Simulation summary

Crystal & Space group & Functional & Formation energy [eV per atom] \\
\hline
Zn$_{24}$Ir$_8$B & P$\bar{1}$ & DFT (r2SCAN) & -0.20 \\